Simulation summary

DFT-PBEsol gives MgAg3 [Pmmn] a unit cell volume (Z = 2) of 135.5 Å³.
r2SCAN+D3(BJ) gives monoclinic WMo2ReSe8 [Pm] a unit cell volume of 245.7 Å³ and a number of atoms in the cell of 12.
DFT-r2SCAN gives tetragonal cesium calcium bromide (CsCaBr3) [P4/mbm] a unit cell volume of 370.1 Å³ and a number of atoms in the cell of 10.
DFT-r2SCAN predicts that SrYGa4 [I-4m2] has a unit cell volume (12 atoms) of 273.2 Å³.
SevenNet-l3i5 (machine-learned potential) gives trigonal Au3Ag4Zn2In3 [P3m1] a unit cell volume of 232.7 Å³ and a number of atoms in the cell of 12.
DFT-r2SCAN predicts that orthorhombic Nb5Si [Cmmm] has a unit cell volume of 206.5 Å³ and a number of formula units Z of 2.
PET-OMAD-S (machine-learned potential) gives tetragonal TaVN [P4/nmm] a unit cell volume (6 atoms) of 68.00 Å³.
DFT-PBE predicts that TmOs2 [P63/mmc] has a unit cell volume of 212.8 Å³ and a number of atoms in the cell of 12.
r2SCAN+rVV10 predicts that tetragonal Y2GeO2 [I4/mmm] has a unit cell volume of 186.9 Å³, a number of atoms in the cell of 10 and a volume per atom of 18.69 Å³.
DFT-r2SCAN predicts that V3Mo3Si2 [R32] has a unit cell volume (hexagonal axes, 24 atoms) of 326.7 Å³.
PET-OMAD-S (machine-learned potential) predicts that orthorhombic KAlSTe [I212121] has a unit cell volume (16 atoms) of 482.3 Å³.
mBEEF gives BaSrZnSeO6 [F-43m] a unit cell volume (Z = 4) of 495.5 Å³.